1. KHBr2 (space group I4/mcm, No. 140), strained +1.5% in shear between [001] and [100]: r²SCAN direction-averaged hole mass m_h (harmonic mean) 1.069 m₀, energy relative to the unstrained structure 0.111 meV per atom, shear stress 0.086 GPa
2. Te4Sb3AsCl4 (space group Cm, No. 8): r²SCAN+D3(BJ) direction-averaged hole mass m_h (harmonic mean) 0.719 m₀
3. NaYbO2 (space group R-3m, No. 166): PBEsol (remark: doubtful) direction-averaged hole mass m_h (harmonic mean) 0.909 m₀
4. FrRbK2OBr2 (space group I4mm, No. 107): r²SCAN (remark: doubtful) direction-averaged hole mass m_h (harmonic mean) 1.817 m₀
5. Sr3SSe2 (space group P-3m1, No. 164): r²SCAN direction-averaged hole mass m_h (harmonic mean) 0.535 m₀
6. GaAl3P3As (space group R3m), on the lattice of GaAl3P3Sb: TPSS direction-averaged hole mass m_h (harmonic mean) 0.274 m₀
7. YLuGe2O7 (space group C2, No. 5): mBJ (remark: doubtful) direction-averaged hole mass m_h (harmonic mean) 4.164 m₀
8. SrCaCdI6 (space group P312, No. 149): mBEEF direction-averaged hole mass m_h (harmonic mean) 0.998 m₀
9. RbZnP (space group P-6m2, No. 187): r²SCAN+D3(BJ)+SOC direction-averaged hole mass m_h (harmonic mean) 0.261 m₀